Calculated properties

Task: estimate the r2SCAN result for ErIrGe2 (Immm, #71).
Answer: mean linear thermal expansion coefficient at room temperature within the full quasi-harmonic approximation (r2SCAN) 9.1 ppm/°C and absolute ratio of negative- to positive-Grüneisen mode contributions to thermal expansion at room temperature, calculated with r²SCAN 1 %

Task: estimate the r2SCAN result for Mg4CdS5 (I4/m, #87).
Answer: mean linear thermal expansion coefficient at room temperature within the full quasi-harmonic approximation (r2SCAN) 17.3 ppm/°C, absolute ratio of negative- to positive-Grüneisen mode contributions to thermal expansion at room temperature, calculated with r²SCAN 0.00 % and abs(mean αL − 17 × 10⁻⁶/K) at room temperature (r²SCAN) 1.1 ppm/°C